Computed values

We ran r2SCAN+U on PdNiCs2F6 (P4/mmm, no. 123) and found that its total spin moment is 0.00 μB/formula unit.
When InMg2SbN4 (Pmn21, no. 31) is calculated with r2SCANh, the total spin moment is 0.00 μB/formula unit.
We ran r²SCAN on La2N (R-3m) and found that its total spin moment is 0.77 μB/formula unit.
When tavorite VPO4F is calculated with PBE+U, the total spin moment is 1.00 μB/formula unit.
When FeMn3Ge3 (Cm, no. 8) is calculated with r²SCAN, the total spin moment is 0.00 μB/formula unit.
When MnRb2I6 (Fm-3m, no. 225) is calculated with WC (remark: other calculations of this phase find no net moment), the total spin moment is 3.05 μB/formula unit.
When rhombohedral FeLaO3 is calculated with r²SCAN (remark: other calculations of this phase find no net moment), the total spin moment is 4.92 μB/formula unit.
When Co2YLi (Pmma, no. 51) is calculated with r²SCAN, the total spin moment is 0.00 μB/formula unit.
We ran GGA-PBE on SrCo2As2 (I4/mmm) (remark: other calculations of this phase find no net moment) and found that its total spin moment is 1.04 μB/formula unit.
We ran r²SCAN on Co3MnB4 (Pm, no. 6) and found that its total spin moment is 2.26 μB/formula unit.
We ran HSEsol on chalcopyrite BeCN2 (I-42d) and found that its total spin moment is 0.00 μB/formula unit.
We ran GGA-PBEsol on CrMnPGe (Cm) (remark: doubtful) and found that its total spin moment is 0.00 μB/formula unit.